Calculated properties

formula	symmetry	theory	result
Ag2HgGeTe4	I-4	r²SCAN	unit cell volume (Z = 2) 517.3 Å³
Hf₂Ta₃N₄	P3̄m1	PBEsol	cell volume (9 atoms) 106.0 Å³
Cu2ZnSiO4	P-3m1	MACE-MPA-0 (machine-learned potential)	cell volume (Z = 1) 87.07 Å³
ZnSe	P6422	LDA	volume of the conventional unit cell 116.1 Å³; number of formula units Z 3
Ca16Zr15WO48	P-1	PBEsol	volume of the conventional unit cell 1013 Å³; number of formula units Z 1
Na₂UNbO₆	P4mm	r2SCAN+U	volume of the unit cell (Z = 1) 141.8 Å³
SrPt	Fm-3m	r²SCAN	volume of the unit cell 228.9 Å³; number of atoms in the cell 8
TaSi	Pnma	r²SCAN	volume of the conventional unit cell 121.5 Å³; number of formula units Z 4; volume per atom 15.18 Å³
HfNb3Pt8	Immm	r²SCAN	volume of the conventional unit cell (Z = 2) 395.1 Å³
RhPtSi	F4̄3m	revTPSS	unit cell volume (12 atoms) 176.2 Å³; volume per atom 14.68 Å³
YHg	Pm3̄m	PBE	volume of the conventional unit cell (Z = 1) 51.74 Å³
Sc4Se3N	Pm-3m	PET-OMAD-S (machine-learned potential)	unit-cell volume 141.0 Å³; number of atoms in the cell 8; volume per atom 17.62 Å³
ZrGeTe	P4/nmm	r²SCAN	conventional cell volume (6 atoms) 143.2 Å³
PtAsS	P2₁3	r²SCAN	cell volume 214.6 Å³; number of atoms in the cell 12
Ti₆PdSn	P3̄	r2SCAN+D3(BJ)	conventional cell volume 397.2 Å³; number of formula units Z 3
TaO₂F	P3₁21	HSE06	conventional cell volume (12 atoms) 179.8 Å³; volume per atom 14.98 Å³